Computed values

According to r2SCAN, VW5Mo6 (space group Immm) has a plasma frequency of 6.68 eV, a rms Fermi velocity of 7.75 ×10⁵ m/s, a resistivity times mean free path of 9.18 ×10⁻¹⁶ Ω m², a lowest plasma frequency of 6.61 eV, a highest plasma frequency of 6.74 eV and a resistivity times mean free path along best axis of 9.05 ×10⁻¹⁶ Ω m².
According to HSE06 + SOC, BaAu2P4 (space group Fddd) has a undoped Seebeck coefficient with scattering by density of states (600 K) of 218 μV/K and a undoped Seebeck coefficient with scattering by density of states (900 K) of 279 μV/K.
At the HSE06 level, Al on Hf's site next to La on Hf's site in HfO2 (space group Pca21) (remark: the host may rearrange around Al_Hf–La_Hf(+1); the host may rearrange around La_Hf(+1)) shows a binding energy (positive if they attract) (Al_Hf(0) + La_Hf(+1) → Al_Hf–La_Hf(+1)) of 1.44 eV.
At the r2SCAN level, ThPt3Be2 (space group P6/mmm) shows a net moment of 0.04 μB per atom.
According to r2SCAN, ZrSnO4 (space group C2/c) has a highest polar longitudinal frequency of 728 cm-1.
According to r2SCAN, Cs2In2O3 (space group P21/c) has a shear modulus of 20 GPa and a Young's modulus of 52 GPa.
At the r²SCAN+rVV10 level, C10H9F2N3O (space group P-1) shows a mean Bader basin volume (C) of 9.0 Å³, a mean Bader basin volume (H) of 6.3 Å³, a mean Bader basin volume (O) of 18.4 Å³, a mean Bader basin volume (N) of 12.1 Å³ and a mean Bader basin volume (F) of 14.7 Å³.
At the LDA level, BaCaAl4O8 (space group Pm) (-2.25% biaxial strain in the (100) plane) shows a computed band gap of 4.32 eV.